Calculated properties

Task: estimate the r2SCAN result for AlGaMg₂ (space group #12).
Answer: E_hull 55 meV atom⁻¹, E_coh 2.52 eV/atom, DOS at the Fermi level 0.34 per eV per atom, band-structure Sommerfeld coefficient γ_band 3.24 mJ/(mol K²) and density 3.23 g/cc

Task: estimate the r2SCAN result for PdCo₂Mg₂Sc₅ (space group #127).
Answer: E_hull 92 meV atom⁻¹, E_coh 3.98 eV/atom, DOS at the Fermi level 0.68 per eV per atom, band-structure Sommerfeld coefficient γ_band 16.1 mJ/(mol K²) and density 4.23 g/cc

Task: estimate the r2SCAN result for Ga₂SrGe₂ (space group #164).
Answer: E_hull 36 meV atom⁻¹, E_coh 3.44 eV/atom, DOS at the Fermi level 0.14 per eV per atom, band-structure Sommerfeld coefficient γ_band 1.70 mJ/(mol K²) and density 5.33 g/cc

Q: What does r2SCAN give for AuPt₈Y₃ (space group #160)?
A: The E_hull is 15 meV atom⁻¹, the E_coh is 6.13 eV/atom, the DOS at the Fermi level is 0.49 per eV per atom, the band-structure Sommerfeld coefficient γ_band is 13.9 mJ/(mol K²), the density is 15.32 g/cc and the E_form (SOC) is -1.001 eV/atom.

Q: What does r2SCAN give for Ag₄ScY (space group #12)?
A: The E_hull is 9 meV atom⁻¹, the E_coh is 3.57 eV/atom, the DOS at the Fermi level is 0.39 per eV per atom, the band-structure Sommerfeld coefficient γ_band is 5.46 mJ/(mol K²) and the density is 7.86 g/cc.

Task: estimate the r2SCAN result for Pt₆Ni₅Ta (space group #65).
Answer: E_hull 6 meV atom⁻¹, E_coh 5.77 eV/atom, DOS at the Fermi level 0.78 per eV per atom, band-structure Sommerfeld coefficient γ_band 22.1 mJ/(mol K²), density 16.74 g/cc and E_form (SOC) -0.317 eV/atom

Task: estimate the r²SCAN+rVV10 result for EuSn2O2(OH)2 (space group P21).
Answer: E_hull 54 meV atom⁻¹, E_coh 4.57 eV/atom, DOS at the Fermi level 0.42 per eV per atom, band-structure Sommerfeld coefficient γ_band 8.82 mJ/(mol K²), density 5.73 g/cc and E_form (SOC) -1.742 eV/atom

Q: What does r²SCAN+rVV10 give for ZrScY₂Sb₂ (space group #71)?
A: The E_hull is 27 meV atom⁻¹, the E_coh is 5.05 eV/atom, the DOS at the Fermi level is 0.76 per eV per atom, the band-structure Sommerfeld coefficient γ_band is 10.80 mJ/(mol K²), the density is 6.05 g/cc and the E_form (SOC) is -0.974 eV/atom.

Q: What does r2SCAN give for AlInCu₂Rh₂Ti₂ (space group #115)?
A: The E_hull is 66 meV atom⁻¹, the E_coh is 4.81 eV/atom, the DOS at the Fermi level is 0.75 per eV per atom, the band-structure Sommerfeld coefficient γ_band is 14.16 mJ/(mol K²) and the density is 8.12 g/cc.

Q: What does r2SCAN give for Mg₂ScSr (space group #123)?
A: The E_hull is 87 meV atom⁻¹, the E_coh is 2.31 eV/atom, the DOS at the Fermi level is 0.88 per eV per atom, the band-structure Sommerfeld coefficient γ_band is 8.28 mJ/(mol K²) and the density is 2.56 g/cc.

Q: What does r²SCAN+rVV10 give for Bi₂SnCd (space group #225)?
A: The E_hull is 169 meV atom⁻¹, the E_coh is 2.30 eV/atom, the DOS at the Fermi level is 0.47 per eV per atom, the band-structure Sommerfeld coefficient γ_band is 4.48 mJ/(mol K²), the density is 9.64 g/cc and the E_form (SOC) is 0.178 eV/atom.

Task: estimate the r²SCAN+rVV10 result for LaTeS (space group #129).
Answer: E_hull 64 meV atom⁻¹, E_coh 5.17 eV/atom, DOS at the Fermi level 0.22 per eV per atom, band-structure Sommerfeld coefficient γ_band 1.59 mJ/(mol K²), density 6.12 g/cc and E_form (SOC) -1.900 eV/atom

Task: estimate the r2SCAN result for RuFe₃Nb₂ (space group #194).
Answer: E_hull 54 meV atom⁻¹, E_coh 5.61 eV/atom, DOS at the Fermi level 0.97 per eV per atom, band-structure Sommerfeld coefficient γ_band 13.68 mJ/(mol K²) and density 8.90 g/cc

Q: What does r2SCAN give for ZnSr₂Ge₂ (space group #12)?
A: The E_hull is 68 meV atom⁻¹, the E_coh is 3.16 eV/atom, the DOS at the Fermi level is 0.07 per eV per atom, the band-structure Sommerfeld coefficient γ_band is 0.85 mJ/(mol K²) and the density is 5.09 g/cc.

Q: What does r2SCAN give for TiMoZn2 (space group P4/mmm)?
A: The E_hull is 82 meV atom⁻¹, the E_coh is 3.45 eV/atom, the DOS at the Fermi level is 0.51 per eV per atom, the band-structure Sommerfeld coefficient γ_band is 4.84 mJ/(mol K²) and the density is 7.80 g/cc.

Task: estimate the r2SCAN result for Pt₂Rh₄Sc₂B (space group #139).
Answer: E_hull 0.0 meV atom⁻¹, E_coh 6.20 eV/atom, DOS at the Fermi level 0.72 per eV per atom, band-structure Sommerfeld coefficient γ_band 15.21 mJ/(mol K²), density 11.61 g/cc and E_form (SOC) -0.922 eV/atom

Task: estimate the r2SCAN result for Nb12In3Ga (space group Pmmm).
Answer: E_hull 39 meV atom⁻¹, E_coh 5.55 eV/atom, DOS at the Fermi level 1.38 per eV per atom, band-structure Sommerfeld coefficient γ_band 52.2 mJ/(mol K²) and density 8.66 g/cc

Task: estimate the r2SCAN result for Ag₂Pt₃ (space group #139).
Answer: E_hull 56 meV atom⁻¹, E_coh 4.57 eV/atom, DOS at the Fermi level 0.97 per eV per atom, band-structure Sommerfeld coefficient γ_band 11.40 mJ/(mol K²), density 16.66 g/cc and E_form (SOC) -0.006 eV/atom

Task: estimate the r2SCAN result for Ni₄Y₃Ca₃ (space group #38).
Answer: E_hull 128 meV atom⁻¹, E_coh 3.86 eV/atom, DOS at the Fermi level 0.71 per eV per atom, band-structure Sommerfeld coefficient γ_band 16.6 mJ/(mol K²) and density 4.51 g/cc

Task: estimate the r2SCAN result for Sn₃AgTi₅ (space group #193).
Answer: E_hull 19 meV atom⁻¹, E_coh 4.33 eV/atom, DOS at the Fermi level 0.62 per eV per atom, band-structure Sommerfeld coefficient γ_band 13.14 mJ/(mol K²), density 7.01 g/cc and E_form (SOC) -0.326 eV/atom

Task: estimate the r2SCAN result for AlMg₂B₆ (space group #55).
Answer: E_hull 14 meV atom⁻¹, E_coh 5.07 eV/atom, DOS at the Fermi level 0.13 per eV per atom, band-structure Sommerfeld coefficient γ_band 2.70 mJ/(mol K²) and density 2.78 g/cc

Task: estimate the r²SCAN+rVV10 result for W₄VSe₁₀ (space group #160).
Answer: E_hull 3 meV atom⁻¹, E_coh 5.03 eV/atom, DOS at the Fermi level 0.05 per eV per atom, band-structure Sommerfeld coefficient γ_band 1.8 mJ/(mol K²), density 8.45 g/cc and E_form (SOC) -0.640 eV/atom

Q: What does r²SCAN+rVV10 give for TaBa₄P₄ (space group #137)?
A: The E_hull is 70 meV atom⁻¹, the E_coh is 4.65 eV/atom, the DOS at the Fermi level is 0.26 per eV per atom, the band-structure Sommerfeld coefficient γ_band is 5.49 mJ/(mol K²), the density is 4.92 g/cc and the E_form (SOC) is -1.158 eV/atom.

Q: What does r²SCAN+rVV10 give for Ba4AgI2Br (space group P2/m)?
A: The E_hull is 35 meV atom⁻¹, the E_coh is 3.37 eV/atom, the DOS at the Fermi level is 0.51 per eV per atom, the band-structure Sommerfeld coefficient γ_band is 9.60 mJ/(mol K²), the density is 5.07 g/cc and the E_form (SOC) is -1.304 eV/atom.